* Na2BiSnBr8 (P2/m): r²SCAN+rVV10 heat of formation -1.07 eV per atom
* MgScGaO4 (Imma), Li on Mg's site: r²SCAN with HSE06 band edges (remark: further charges may be stable) full width at half maximum of the emission band at 300 K for electron capture at charge 0 0.69 eV
* PSeCl (P2_1/m): LDA hole effective mass (harmonic mean over directions) 0.948 m_e, Hill shear modulus 16.51 GPa, Hill-averaged Young's modulus 42.66 GPa, polycrystalline Poisson's ratio ν (Hill average) 0.292
* BiSbSe2Te (P2_1/m), at 3 GPa: r²SCAN+D3(BJ) minimum optical phonon frequency ω_min at the Γ point (imaginary modes negative) 41.20 cm^-1